r2SCAN+rVV10 gives PdO2 [R-3m] an electron density of states mass of 3.9 m_e, an effective density of conduction states at 300 K of 2e+20 per cm³, a distance to the next conduction band of 1.05 eV, a hole mass of 3.8 m_e, a hole density of states mass of 8.4 m_e and an effective density of valence states at 300 K of 6.1e+20 per cm³. r2SCAN+rVV10 gives Cs3CuTeS9 [Cmce] an electron density of states mass of 3.7 m_e, an effective density of conduction states at 300 K of 1.8e+20 per cm³, a distance to the next conduction band of 0.00 eV, a hole mass of 5.0 m_e, a hole density of states mass of 6.4 m_e and an effective density of valence states at 300 K of 4.1e+20 per cm³. r2SCAN predicts that orthorhombic RbTiO(AsO₄) [#33] has an electron density of states mass of 5.9 m_e, an effective density of conduction states at 300 K of 3.6e+20 per cm³, a distance to the next conduction band of 0.00 eV, a hole mass of 5.6 m_e, a hole density of states mass of 6.1 m_e and an effective density of valence states at 300 K of 3.7e+20 per cm³. r2SCAN+U predicts that ZnCoGeO4 [P4122] has an electron density of states mass of 0.32 m_e, an effective density of conduction states at 300 K of 4.6e+18 per cm³, a distance to the next conduction band of its spin of 0.87 eV, a hole mass of 3.0 m_e, a hole density of states mass of 5.4 m_e and an effective density of valence states at 300 K of 3.2e+20 per cm³. r2SCAN gives rhombohedral Ba₇CaIr₂O₁₂ [#155] an electron density of states mass of 3.1 m_e, an effective density of conduction states at 300 K of 1.4e+20 per cm³, a distance to the next conduction band of its spin of 0.01 eV, a distance to the conduction bottom of the other spin of 1.87 eV, a hole mass of 3.0 m_e and a hole density of states mass of 2.3 m_e. r2SCAN predicts that K4RaU3O12 [R-3m] has an electron density of states mass of 19 m_e, an effective density of conduction states at 300 K of 2.1e+21 per cm³, a distance to the next conduction band of 0.00 eV, a hole mass of 3.7 m_e, a hole density of states mass of 5.3 m_e and an effective density of valence states at 300 K of 3.1e+20 per cm³. r2SCAN predicts that monoclinic KNaBe₂F₆ [#15] has an electron density of states mass of 0.60 m_e, an effective density of conduction states at 300 K of 1.2e+19 per cm³, a distance to the next conduction band of 2.67 eV, a hole mass of 20 m_e, a hole density of states mass of 26 m_e and an effective density of valence states at 300 K of 3.3e+21 per cm³. r2SCAN gives Ga8As7P [F-43m] an electron density of states mass of 0.066 m_e, an effective density of conduction states at 300 K of 4.3e+17 per cm³, a distance to the next conduction band of 0.22 eV, a hole mass of 0.37 m_e, a hole density of states mass of 1.2 m_e and an effective density of valence states at 300 K of 3.5e+19 per cm³.